Calculations on Cs4SnBr6 in R-3c, rhombohedral with r2SCAN+rVV10 yield an average electron effective mass of 1.40 m_e.
Calculations on RbSeO3F in Pnma, orthorhombic with r²SCAN yield an average electron effective mass of 0.74 m_e.
Calculations on Cs2Ca2AsP in P4mm, tetragonal with GGA-PBEsol yield an average electron effective mass of 0.51 m_e.
With HSE, we obtain for Mg2LaSbO6 in R3, rhombohedral an average electron effective mass of 0.45 m_e.